{"formula": "tetragonal VLi2GeO5", "sg": "#129", "xc": "r2SCAN+D3(BJ)", "largest local spin magnetic moment μ_spin [μB]": 0.775}
{"formula": "orthorhombic PtZr2N", "sg": "#63", "xc": "r2SCAN", "reflectance at 450 nm [%]": 47, "reflectance at 550 nm [%]": 53, "reflectance at 633 nm [%]": 52, "reflectance at 650 nm [%]": 53}